At the r2SCAN+rVV10 level, K3USn2S6 (space group C2/m, #12) shows an electron mass (along b) of 6.4 m_e and an electron mass (along a) of 14 m_e. At the r2SCAN+rVV10 level, Tb7PtI12 (space group R-3) shows an electron mass (in the ab plane) of 0.94 m_e and an electron mass (along c) of 0.73 m_e. According to r²SCAN, Cu2TiSe3 (space group C2/m, #12) has an electron mass (along b) of 0.62 m_e, an electron mass (at 14° from [101]) of 1.4 m_e and an electron mass (at 29° from c) of 8.5 m_e. At the r²SCAN level, Cu3Mo2O9 (space group P-1) shows an electron mass (at 31° from the normal to the ab plane) of 11 m_e. At the r²SCAN level, RbNaTlF3 (space group P2_1/m, #11) shows an electron mass (along b) of 0.23 m_e, an electron mass (along a) of 2.3 m_e and an electron mass (normal to the ab plane) of 42 m_e. According to r2SCAN+U+rVV10, TlMnFeCl5 (space group P-1, #2) has an electron mass (at 5° from c) of 29 m_e. According to r²SCAN, LiCuPuSe3 (space group Cmcm) has an electron mass (along a) of 4.8 m_e and an electron mass (along c) of 16 m_e. At the r²SCAN level, Ta2TeO8 (space group C2/m, #12) shows an electron mass (at 2° from [101]) of 0.51 m_e, an electron mass (along b) of 0.90 m_e and an electron mass (at 20° from [10−1]) of 2.1 m_e. According to r2SCAN+rVV10, FeC6O2N6H8 (space group C2/m, #12) has an electron mass (along b) of 18 m_e and an electron mass (normal to the ab plane) of 20 m_e. At the r2SCAN+U level, Rb3Cd2MnF9 (space group P-3m1, #164) shows an electron mass (in the ab plane) of 0.49 m_e and an electron mass (along c) of 0.51 m_e. At the r2SCAN+rVV10 level, CsMgAs (space group P4/nmm, #129) shows an electron mass (in the ab plane) of 0.34 m_e and an electron mass (along c) of 1.3 m_e. According to r2SCAN+U+rVV10, potassium tetrachlorocobaltate (space group P2_1/m, #11) has an electron mass (at 3° from c) of 27 m_e.